| Compound | Symmetry | Functional | Result |
|---|---|---|---|
| LaCaO2I | Cmcm, No. 63 | HSE06 | cell volume 467.2 Å³; number of formula units Z 4 |
| In2PAs | R-3m, No. 166 | PBE | cell volume V (hexagonal axes) 275.3 Å³; number of atoms in the cell 12; volume per atom 22.94 Å³ |
| HfPdBi | P-62m | PBEsol | cell volume (9 atoms) 183.2 Å³; volume per atom 20.36 Å³ |
| MoSTe | Cm | LDA | unit cell volume (18 atoms) 381.4 Å³; volume per atom 21.19 Å³ |
| Li3Ti3Ta5Ir8Si8 | Amm2 | r²SCAN | unit-cell volume (Z = 2) 836.5 Å³ |
| Cs2GeBr5F | I4mm | r2SCAN+rVV10 | unit-cell volume (Z = 2) 583.9 Å³ |
| Co2CrNb | F-43m, No. 216 | r²SCAN | unit cell volume (Z = 4) 208.8 Å³ |
| ZnCdTe2 | P3m1, No. 156 | PBE | unit cell volume (4 atoms) 131.6 Å³ |